Computed values

Calculations on Cl4 Sr1 Zn1 (No. 88) (T = 300 K) with r2SCAN+rVV10 yield a median free path (heat carriers) of 18 nm, a median speed (heat carriers) of 2.0 km/s and a median lifetime (heat carriers) of 7.4 ps.
Calculations on Au1 La1 O3 (No. 57) (T = 300 K) with r2SCAN yield a median free path (heat carriers) of 76 nm, a median speed (heat carriers) of 2.3 km/s and a median lifetime (heat carriers) of 27 ps.
With r2SCAN, we obtain for ordered Hf₀.₅Ti₀.₅O₂ (No. 2) (T = 600 K) a median free path (heat carriers) of 8.9 nm, a median speed (heat carriers) of 2.9 km/s and a median lifetime (heat carriers) of 2.7 ps.
With r2SCAN, we obtain for BaSiO3 (C2/c) (at 600 K) a median free path (heat carriers) of 20 nm, a median speed (heat carriers) of 2.6 km/s and a median lifetime (heat carriers) of 5.6 ps.
Calculations on Ba3 In2 O6 (No. 139) (T = 300 K) with r2SCAN yield a median free path (heat carriers) of 12 nm, a median speed (heat carriers) of 2.4 km/s and a median lifetime (heat carriers) of 5.2 ps.
Calculations on Br1 O4 Y3 (No. 63) (T = 600 K) with r2SCAN yield a median free path (heat carriers) of 5.0 nm, a median speed (heat carriers) of 2.5 km/s and a median lifetime (heat carriers) of 2.3 ps.
With r2SCAN, we obtain for Ba2 Ca1 Cu3 F14 (No. 15) (T = 300 K) a median free path (heat carriers) of 13 nm, a median speed (heat carriers) of 2.2 km/s and a median lifetime (heat carriers) of 4.7 ps.
With r2SCAN+rVV10, we obtain for In1 Si1 Te1 (No. 166) (T = 600 K) a median free path (heat carriers) of 33 nm, a median speed (heat carriers) of 1.9 km/s and a median lifetime (heat carriers) of 25 ps.
Calculations on K3SbSe4 (R3c) (at 300 K) with r2SCAN+rVV10 yield a median free path (heat carriers) of 1.8 nm, a median speed (heat carriers) of 1.1 km/s and a median lifetime (heat carriers) of 1.8 ps.
Calculations on petedunnite (CaZnSi₂O₆) (T = 300 K) with r2SCAN yield a median free path (heat carriers) of 17 nm, a median speed (heat carriers) of 3.6 km/s and a median lifetime (heat carriers) of 4.2 ps.
Calculations on cubic In₂Ge₂O₇ (T = 300 K) with r2SCAN yield a median free path (heat carriers) of 6.0 nm, a median speed (heat carriers) of 3.6 km/s and a median lifetime (heat carriers) of 1.5 ps.
Calculations on Ba1 P3 Pt2 (No. 14) (T = 300 K) with r2SCAN yield a median free path (heat carriers) of 17 nm, a median speed (heat carriers) of 1.8 km/s and a median lifetime (heat carriers) of 10 ps.